Calculated properties

formula & symmetry & case & theory & remark & result \\
\hline
SnS & Cmc2$_{1}$ & - & r2SCAN+rVV10 shifted to the HSE06 gap & - & computed onset above band gap 0.20 eV; onset of direct absorption at 10 per μm 2.19 eV; direct absorption at 589 nm 6.1 per μm; efficiency of an ideal solar cell 0.5 μm thick by direct absorption 25.2 % \\
CaCuF$_{5}$ & C2/c & Na on the Ca site, 1 in every 4 substituted & r2SCAN meta-GGA & not the ground state & substitution energy 7.00 eV \\